{"formula": "hexagonal ScAlB4", "sg": "P6/mmm", "xc": "DFT-PBEsol", "enthalpy of formation [eV per atom]": -0.5}